Calculated properties

LAK run on rock salt YSb (space group Fm3̄m, #225) finished: unit cell volume (Z = 4) = 248.8 Å³
r2SCANh run on D03 AlFe₃ finished: cell volume V (16 atoms) = 198.4 Å³